Calculated properties

Within r²SCAN, BSe₄Y₅ (space group I4/m) is found to have a D_calc of 5.50 g cm⁻³, an E_compound − E_competing phases of 15 meV atom⁻¹, a cohesive energy of 5.47 eV per atom and a DOS at the Fermi level of 0.30 per eV per atom. C₅Si₄Ta (space group Cm) was studied in HISS+SOC, where its N(E) within ~0.2 eV of EF equals 0.108 states/eV per atom. Within r2SCAN+D3(BJ), Cd3Hg5O8 (space group P1) is found to have an electron band mass of 1.07 m_e. Mn₃(SeO₃)₃·H₂O (space group P1̄) was studied in r2SCAN+U shifted to the HSE06 gap, where its direct absorption onset at α = 1 μm⁻¹ equals 4.10 eV, its computed absorption threshold measured from the band-gap energy equals 0.10 eV, its direct absorption onset at α = 10 μm⁻¹ equals 5.22 eV, its direct absorption coefficient at 589 nm equals 0.00 per μm and its photovoltaic efficiency limit of a 0.5 μm film from direct optical transitions equals 0.0 %. SSnTi₂ (space group R3m) was studied in r²SCAN, where its computed fundamental gap including spin–orbit effects equals 0.00 eV. A neutral Ge vacancy (site 3 of 4) in SnSi7Ge8 (space group Amm2) (32-atom cell, from the pure elements) was studied in PET-MAD-S 1.6 (machine-learned potential), where its defect formation energy equals 2.82 eV. Within MS2, S₆TaW₂ (space group Cm) (remark: doubtful: the average over energy may be far from the value at the Fermi level itself, and can even change the other way) is found to have a N(E) within ~0.2 eV of EF of 0.301 states/eV per atom. Cl₈Ga₂Ni (space group C2/c) was studied in r2SCAN+U+rVV10, where its volume equals 24.5 Å³ per atom. BaGeInMg₂ (space group I4mm) was studied in r²SCAN, where its absorptive part of the interband relative permittivity at 0.5 eV equals 10, its absorptive part of the interband relative permittivity at 0.75 eV equals 8.4, its absorptive part of the interband relative permittivity at 1 eV equals 18, its absorptive part of the interband relative permittivity at 1.25 eV equals 22, its absorptive part of the interband relative permittivity at 1.5 eV equals 22 and its absorptive part of the interband relative permittivity at 2 eV equals 19. Bi₅CoFe₄O₁₅ (space group P1) was studied in r2SCAN+U, where its electric field gradient Vzz at Co equals 15.0 ×10²¹ V/m², its asymmetry parameter of the electric field gradient at Co equals 0.06, its absolute value of eQV_zz/h at the cobalt nucleus equals 152 MHz and its highest-frequency Co NQR line equals 32.5 MHz. Within r²SCAN, Hf₂Ru₃Sn (space group P4/mmm) is found to have an average Bader volume of Hf of 12.6 Å3, an average Bader volume of Ru of 19.6 Å3 and an average Bader volume of Sn of 16.1 Å3. BiCa₃O₁₄Ru₄ (space group R3̄m) was studied in r²SCAN, where its volume equals 12.0 Å³ per atom.